1. Heusler Ni2ZrAl: BEEF-vdW conventional cell volume 232.5 Å³, number of atoms in the cell 16
2. rhombohedral La2Se3 (R-3c, rhombohedral): PET-OMAD-S (machine-learned potential) volume of the unit cell (hexagonal axes, 30 atoms) 984.0 Å³, volume per atom 32.80 Å³